Calculated properties

MgCdTe2 [I-42d] was studied in DFT (PBEsol), where its unit cell volume (16 atoms) equals 539.9 Å³.

Zn6Ga2AlBN8 [P1] was studied in PET-OMAD-S+D3(BJ) (machine-learned potential), where its unit cell volume equals 232.7 Å³ and its number of atoms in the cell equals 18.

Within r2SCAN meta-GGA, trigonal NaFe4N4 [P-3m1] is found to have a unit cell volume (Z = 1) of 102.2 Å³.

Within PET-MAD-S 1.6 (machine-learned potential), trigonal Zr2TiC3 [P-3m1] is found to have a unit cell volume of 73.11 Å³, a number of atoms in the cell of 6 and a volume per atom of 12.19 Å³.

hexagonal GeSiO4 [P6_3mc] was studied in r2SCAN meta-GGA, where its conventional cell volume equals 224.4 Å³ and its number of formula units Z equals 2.

hexagonal TiTa2GeC2 [P6_3mc] was studied in r2SCAN meta-GGA, where its unit cell volume (Z = 2) equals 154.1 Å³.

trigonal Ti3TaIn2 [P-3m1] was studied in r²SCAN+SOC, where its unit cell volume (6 atoms) equals 109.4 Å³.

Within HSE06 hybrid DFT, LaInSiGe [P3m1] is found to have a unit cell volume (8 atoms) of 194.3 Å³.

rhombohedral CdHfO3 [R3c] was studied in DFT (PBEsol), where its unit cell volume (hexagonal axes, Z = 6) equals 379.9 Å³ and its volume per atom equals 12.66 Å³.

cubic Mg4Ti4FeRu3Ni4 [P-43m] was studied in r2SCAN meta-GGA, where its unit cell volume (Z = 1) equals 218.3 Å³.

MgPdBi2 [P-3m1] was studied in r²SCAN+rVV10, where its unit cell volume equals 98.16 Å³, its number of atoms in the cell equals 4 and its volume per atom equals 24.54 Å³.

trigonal Ta2ZrWC2 [P3m1] was studied in DFT (PBEsol), where its unit cell volume equals 83.36 Å³ and its number of formula units Z equals 1.

cubic TmLuPdPt [F-43m] was studied in DFT (PBE), where its unit cell volume equals 326.7 Å³ and its number of formula units Z equals 4.

Within DFT-LDA, Ti3GaO [Cmcm] is found to have a unit cell volume of 255.6 Å³ and a number of atoms in the cell of 20.

Ni3Se4O2 [R3] was studied in DFT-LDA, where its unit-cell volume (hexagonal axes) equals 423.2 Å³ and its number of formula units Z equals 3.

Within r²SCAN+rVV10, trigonal Mo2CF2 [P-3m1] is found to have a cell volume V (5 atoms) of 59.10 Å³ and a volume per atom of 11.82 Å³.